Simulation summary

orthorhombic GaAg₂Rb₃S₄ in #33 by r²SCAN+rVV10 => magnetic moment per atom 0.00 μB per atom
tetragonal AlNi₆W in #123 by r2SCAN => magnetic moment per atom 0.00 μB per atom
Zn2MnSnO6 in C2 by r²SCAN+U+rVV10 (remark: the magnetic order is undecided) => magnetic moment per atom 0.30 μB per atom
tetragonal CuCaSrO₂Br₂ in #107 by r²SCAN+rVV10 => magnetic moment per atom 0.00 μB per atom
In3AlO6 in R3 by r2SCAN => magnetic moment per atom 0.00 μB per atom
LaNi2Al5 in Immm by r2SCAN => magnetic moment per atom 0.00 μB per atom
orthorhombic ThCuTlSe₃ in #63 by HSE06 => magnetic moment per atom 0.00 μB per atom
monoclinic Sn₄Fe₂Sc₃ in #12 by r2SCAN => magnetic moment per atom 0.00 μB per atom
tetragonal RuBaO₄ in #141 by r²SCANh => magnetic moment per atom 0.00 μB per atom
CaV2O4 in P21/c by r²SCAN+U => magnetic moment per atom 0.00 μB per atom
orthorhombic Sc₂TeSe₂ in #71 by HSE06+D3 => magnetic moment per atom 0.00 μB per atom
cubic Co₂Mn in #227 by r2SCAN => magnetic moment per atom 2.47 μB per atom